Simulation summary

r²SCAN run on BiPd2Te3 (P-3m1, No. 164) finished: total magnetic moment = 0.00 μB per formula unit
LAK run on HfMnCoRh (F-43m, No. 216) (remark: another spin order may be lower) finished: total spin moment per formula unit = 5.00 μB
r²SCAN run on Y4SiAs3 (Pm-3m, No. 221) finished: magnetic moment = 0.00 μB per formula unit
r2SCAN+rVV10 run on BaSr2GaO (P4/mmm, No. 123) finished: total spin moment per formula unit = 0.00 μB
r²SCAN run on Ca3Mg4Si4 (Pm, No. 6) finished: M_tot per f.u. = 0.00 μB
r²SCAN run on NaRuO3 (R-3, No. 148) finished: total magnetic moment = 0.00 μB/formula unit
r²SCAN run on 2H-SiC (P63mc, No. 186) finished: magnetic moment = 0.00 μB/formula unit
r2SCANh run on AsSe2 (C2, No. 5) finished: total magnetic moment per formula unit = 0.00 μB
r2SCAN+rVV10 run on CsGeIBr2 (Cmcm) finished: net moment per formula unit = 0.00 μB
PBEsol+SOC run on CoNi7 (Fm-3m, No. 225) finished: magnetic moment = 5.93 μB per formula unit
r²SCAN run on BaHgGe (P63/mmc, No. 194) finished: total spin moment = 0.00 μB per formula unit
r2SCAN+U+rVV10 run on Cs2CuHgBr6 (I4/mmm, No. 139) finished: total spin moment per formula unit = 0.00 μB
HSE06+D3 run on Li2CdSnTe4 (I-4, No. 82) finished: total spin moment = 0.00 μB/formula unit
r²SCAN run on Eu4N2HCl (R-3m, No. 166) (remark: the magnetic order is undecided) finished: magnetic moment per formula unit = 28.0 μB
r²SCAN run on LuAgHg2 (Fm-3m, No. 225) finished: net magnetic moment = 0.00 μB/formula unit
r²SCAN run on Yb6NpO12 (R-3, No. 148) finished: magnetic moment = 7.00 μB/formula unit